Ti₃Pt₃ZnSb₂ [P3m1, #156], compare: mixture | RPBE against the same mixture | RPBE energy relative to the mixture of competing phases: 33 meV atom⁻¹
SrCa₂WO₆ [R3, #146], compare: mixture | RPBE against the same mixture | RPBE energy relative to the mixture of competing phases: 37 meV atom⁻¹
WFe₄Al₃ [Im3̄m, #229], compare: mixture | RPBE against the same mixture | RPBE energy relative to the mixture of competing phases: -41 meV atom⁻¹
MgZrGe [Pnma, #62], compare: mixture | RPBE against the same mixture | RPBE energy relative to the mixture of competing phases: 71 meV atom⁻¹